## AlSi2C2N in Cmc21
diffusion Monte Carlo on cohesion (with LDA's fixed nodes, against r²SCAN) results
correction by diffusion Monte Carlo to the cohesive energy: 0.03 eV per atom

## CmSiS3 in P21/c
r2SCAN meta-GGA results
electrons per atom (filled shells, Cm 6d): 1.7
electrons per atom (filled shells, Cm 5f): 7.1
band centre from the valence band top (filled shells, Cm 5f): -3.10 eV
electrons per atom (filled shells, Si 3p): 2.3
electrons per atom (filled shells, S 3p): 4.6
band centre from the valence band top (filled shells, S 3p): -2.66 eV

## Sr2SiS4 in Pnma
r²SCAN+rVV10 results
hole mass (along b): 1.2 m_e
hole mass (along c): 1.3 m_e
hole mass (along a): 9.6 m_e

## NaErS2 in R-3m, CB electrons
HSE06 hybrid DFT results
Seebeck coefficient at 900 K (doping 1e+18 per cm³): -675 μV/K
Seebeck coefficient at 900 K (doping 1e+19 per cm³): -477 μV/K
Seebeck coefficient at 900 K (doping 1e+20 per cm³): -282 μV/K
Seebeck coefficient at 900 K (doping 1e+21 per cm³): -115 μV/K

## CuAgZnGeSe4 in C2
GGA-PBEsol results
calculated band gap: 0.0 eV

## Mn3Al10 in P63/mmc, (10-11) surface, ending in Al (out of 3 Al) over 2 Al
r2SCAN meta-GGA results
work function: 4.4 eV

## W2MoRh in R-3m
MACE-MPA-0 (machine-learned potential) results
remark: without LO-TO splitting
highest zone-center phonon frequency: 151 cm-1

## PbSnTe2 in R3m, (01-18) surface, ending in Sn over Te, from the bulk band edges
r²SCAN+rVV10 results
surface ionization energy: 4.3 eV

## Pb3MgSeS3 in I-43m
r²SCAN+rVV10 results
volume: 25 Å³/atom

## LaMgPd2In4 in Amm2
r2SCAN meta-GGA results
plasma frequency: 3.71 eV
rms Fermi velocity: 5.57 ×10⁵ m/s
resistivity times mean free path: 21.9 ×10⁻¹⁶ Ω m²
lowest plasma frequency: 3.47 eV
highest plasma frequency: 3.99 eV
resistivity times mean free path along best axis: 20.7 ×10⁻¹⁶ Ω m²

## MgLaCu2 in Fm-3m, +1.2% (111) biaxial strain
r²SCAN+SOC results
remark: doubtful
energy relative to the unstrained cell: -0.469 meV/atom

## ordered FeTe1.5S0.5 in Pm
r2SCAN meta-GGA results
elastic constant (C11): 85.3 GPa
elastic constant (C12): 35.5 GPa
elastic constant (C13): 25.2 GPa
elastic constant (C22): 74.2 GPa
elastic constant (C23): 26.6 GPa
elastic constant (C33): 77.0 GPa